Simulation summary

When MoRbFr2F6 (Fm-3m, No. 225) is calculated with r2SCAN+U, the Curie Weiss temperature is -0.95 K.
When GaZn2Ta (P4/mmm, No. 123) is calculated with r²SCAN, the mean interband ε2 from 800 to 2500 nm is 12.
We ran MACE-MPA-0 (machine-learned potential) on VRuNi2 (P4/mmm) and found that its lowest optical phonon at the zone centre (negative if imaginary) is 141.1 cm⁻¹.
When Mo5Nb (Cmmm, No. 65) is calculated with OFR2, the density of states within about 0.2 eV of the Fermi level is 0.524 states/eV per atom.
We ran HSE06 + spin-orbit coupling on ScCuGe (P-62m) and found that its undoped conductivity over relaxation time (a, 300 K) is 44 ×10¹⁸ per Ω m s, its undoped conductivity over relaxation time (a, 600 K) is 44 ×10¹⁸ per Ω m s, its undoped conductivity over relaxation time (a, 900 K) is 45 ×10¹⁸ per Ω m s, its undoped conductivity over relaxation time (c, 300 K) is 120 ×10¹⁸ per Ω m s, its undoped conductivity over relaxation time (c, 600 K) is 120 ×10¹⁸ per Ω m s and its undoped conductivity over relaxation time (c, 900 K) is 120 ×10¹⁸ per Ω m s.
We ran optB88-vdW on the (100) face of Ga3RhCa (I4mm, No. 107) (d_slab = 6.3 Å) (remark: doubtful: it includes the strain energy of another functional's geometry) and found that its surface energy is 1.03 J/m2.
We ran r²SCAN on PdGeSb (P21/c, No. 14) and found that its absorption of a small sphere in water (400 to 700 nm) is 8.9 μm²/μm³ and its absorption of a small sphere in water (700 to 1350 nm) is 2.9 μm²/μm³.
When HfZrRh2Sb2 (Pm) is calculated with r²SCAN, the electrons per atom (filled shells, Hf 5d) is 2.9, the band centre from the valence band top (filled shells, Hf 5d) is -2.37 eV, the electrons per atom (filled shells, Zr 4d) is 3.0, the band centre from the valence band top (filled shells, Zr 4d) is -2.22 eV, the electrons per atom (filled shells, Rh 4d) is 8.4 and the band centre from the valence band top (filled shells, Rh 4d) is -2.84 eV.
We ran r²SCAN on La2Pd2Ag (P4/mbm) and found that its electrons per atom (filled shells, Ag 4d) is 9.8 and its band centre from the Fermi level (filled shells, Ag 4d) is -4.71 eV.
We ran r2SCAN+rVV10 on ordered MoS0.4Se1.2Te0.4 (P3m1, No. 156) (remark: without LO-TO splitting) and found that its top optical phonon is 382 cm-1.
When RhCaBa2O6 (Fm-3m, No. 225) is calculated with r²SCAN, the field gradient's asymmetry (Rh) is 0.00, the field gradient Vzz (O) is 6.76 ×10²¹ V/m², the field gradient's asymmetry (O) is 0.00, the quadrupole coupling size (O) is 4.18 MHz and the highest NQR line (O) is 1.25 MHz.
When Co2LaSbAs (P4/nmm, No. 129) is calculated with r2SCAN + spin-orbit coupling, the spin magnetisation is 0.17 T.
We ran PBEsol on SnMg2S3O (Cm, No. 8) ([001], [010] shear strain component = +5.4%) (remark: without LO-TO splitting) and found that its top optical phonon is 555 cm-1.
When La_Ca in orthorhombic CaGe2O5 (under the most favorable growth conditions for the defect) is calculated with r2SCAN with HSE06 band edges, the formation energy with Fermi level in mid gap is -0.62 eV.
We ran r2SCANh on TiPoO4 (P21212, No. 18) and found that its volume is 12.4 Å³/atom.
When Au2YLa (Amm2, No. 38) is calculated with r²SCAN, the bulk modulus is 79 GPa.
When low clinoenstatite MgSiO3 is calculated with r²SCAN, the calculated band gap is 5.34 eV. Experiment gives MgSiO3 (enstatite, Pbca) a band gap of 8.8 eV (300 K, normal-incidence specular reflectance).
When HfP2O7 (P21/c, No. 14) is calculated with r²SCAN, the energy above hull is 0.0 meV/atom, the cohesive energy is 6.19 eV/atom, the density is 3.96 g/cm³ and the formation energy with spin-orbit coupling is -2.885 eV/atom. Experiment gives HfP2O7 (Pa-3) a density of 4.278 g/cm³ (X-ray).
When PtNiFe (Cc, No. 9) is calculated with r²SCAN, the volume is 12.8 Å³/atom.
We ran PBEsol on Au2SiTe4 (I-42m) and found that its volume is 28.7 Å³/atom.
When CuEuTeO6 (P-31c, No. 163) (300 K) is calculated with r²SCAN, the cubic forces at classical thermal displacements percent of harmonic is 15, the four phonon percent of heat carrying phonons scattering is 3 and the tunnelling percent of conductivity is 3.
When Zr_Sc in VScO4 (Cmcm, No. 63) (under the most favorable growth conditions for the defect) is calculated with r2SCAN with HSE06 band edges (remark: further charges may be stable), the formation energy with Fermi level in mid gap is -0.46 eV.
We ran HSE06 + spin-orbit coupling on valence-band holes in InMgY (P-62m, No. 189) and found that its Seebeck coefficient at 300 K (doping 1e+18 per cm³) is -9 μV/K, its Seebeck coefficient at 300 K (doping 1e+19 per cm³) is -9 μV/K, its Seebeck coefficient at 300 K (doping 1e+20 per cm³) is -8 μV/K and its Seebeck coefficient at 300 K (doping 1e+21 per cm³) is 23 μV/K.
We ran r²SCAN on PdRhYCa (P4mm, No. 99) and found that its field gradient Vzz (Ca) is -0.79 ×10²¹ V/m², its field gradient's asymmetry (Ca) is 0.00, its quadrupole coupling size (Ca) is 0.783 MHz, its highest NQR line (Ca) is 0.168 MHz, its field gradient Vzz (Y) is 1.19 ×10²¹ V/m² and its field gradient's asymmetry (Y) is 0.00.